- AlCaAsO (space group P6$_3$mc), temperature: 600 K: r²SCAN lattice thermal conductivity within one 100 nm grain (a) 3.9 W/(m K), lattice thermal conductivity within one 100 nm grain (b) 3.9 W/(m K), lattice thermal conductivity within one 100 nm grain (c) 2.3 W/(m K)
- stannite-type SnCdCu$_2$Te$_4$: Hartree-Fock (remark: doubtful) calculated smallest direct gap 6.221 eV